At the r2SCAN+rVV10 level, the (001) surface of Ba6Bi3O2 (I4/mmm) shows a surface energy of 0.32 J/m2.
According to r2SCAN, BaRh2Si9(010) (No. 15) (top layer a half-occupied layer of Si, then Ba) has a surface energy of 1.19 J/m2.
At the r2SCAN+rVV10 level, Nb3Mo3AlSn(112) (No. 25) shows a surface energy of 2.74 J/m2.
According to r2SCAN, ScFeC2(100) (No. 129) (6.6 Å thick) has a surface energy of 1.96 J/m2.
At the r2SCAN level, Ca3Fe2Re2O12(010) (No. 1) shows a surface energy of 0.92 J/m2.
According to r2SCAN+U, the (110) surface of Rb2Mn3O4 (C2/c) (ending in Rb over O) has a surface energy of 0.47 J/m2.
At the r2SCAN level, the (2-1-12) surface of Cu8In (P-31m) shows a surface energy of 1.36 J/m2.
According to r2SCAN, HfMoTc2(211) (No. 225) has a surface energy of 3.00 J/m2.
At the r2SCAN+D4 level, Hg2Zn2S3Te(11-20) (No. 156) (10.1 Å thick) (remark: doubtful: it includes the strain energy of another functional's geometry) shows a surface energy of 0.19 J/m2.
According to r2SCAN, the (001) surface of Li3TaO4 (P2/c) (ending in Li3TaO4 over Li3TaO4) has a surface energy of 0.97 J/m2.
According to PBEsol, Co2GaGe2(0001) (No. 164) (14.1 Å thick) has a surface energy of 1.28 J/m2.
At the r2SCAN level, the (111) surface of Sc2GaAs (Cmcm) shows a surface energy of 0.99 J/m2.
At the r2SCAN level, SrLa2Ga2O7(100) (No. 139) shows a surface energy of 1.23 J/m2.
At the PBEsol level, TiTa2Re2(103) (No. 139) shows a surface energy of 3.38 J/m2.
At the r2SCAN+rVV10 level, TaCu3Po4(311) (No. 215) (remark: perhaps lowered by a distortion) shows a surface energy of 0.59 J/m2.
According to r2SCAN, L21 Co2FeSi(211) has a surface energy of 2.66 J/m2.
At the r2SCAN level, the (010) surface of Mg2CdZnO4 (Pmn21) shows a surface energy of 1.03 J/m2.
According to r2SCAN, the (111) surface of Ta2Nb6B (Cmcm) has a surface energy of 2.44 J/m2.
According to r2SCAN, the (101) surface of InS (Pnnm) has a surface energy of 0.38 J/m2.
At the r2SCAN level, pyrite-type ZnO2(210) (top layer a half-occupied layer of O, then a half-occupied layer of Zn, a half-occupied layer of O and O) shows a surface energy of 1.24 J/m2.
According to PBEsol, Rb2NiBr5(100) (No. 107) (18.6 Å thick) has a surface energy of 0.13 J/m2.
According to r2SCAN, VWNi2B2(112) (No. 31) (without spin polarization) has a surface energy of 3.24 J/m2.
According to HSE06, CsHg2GaSe4(010) (No. 23) (12.4 Å thick) has a surface energy of 0.09 J/m2.
At the r2SCAN level, the (110) surface of Ca5Pd2Au (I4/mcm) (ending in half a plane of Ca4Pd2 over Pd) shows a surface energy of 0.81 J/m2.
According to HISS, PdNiSb(110) (No. 216) (6.2 Å thick) (remark: doubtful: it includes the strain energy of another functional's geometry) has a surface energy of 1.09 J/m2.
At the r2SCAN+rVV10 level, B1 LaBi(110) (top layer a half-occupied layer of LaBi, then LaBi) shows a surface energy of 0.93 J/m2.
According to r2SCAN, Ir3Zn2(10-11) (No. 166) (4.7 Å thick) (remark: doubtful: it includes the strain energy of another functional's geometry) has a surface energy of 2.25 J/m2.
According to r2SCAN, the (110) surface of RhSn (P213) has a surface energy of 1.13 J/m2.
At the r2SCAN level, Ga3SiCN3(11-20) (No. 156) shows a surface energy of 2.13 J/m2.
According to r2SCAN, LiCa2FeN2(112) (No. 136) has a surface energy of 1.07 J/m2.
At the r2SCAN level, Pb2AlTaO6(110) (No. 225) shows a surface energy of 1.06 J/m2.
At the HSE06 level, Pd2CuAl3(101) (No. 123) (8.6 Å thick) (remark: doubtful: it includes the strain energy of another functional's geometry) shows a surface energy of 1.75 J/m2.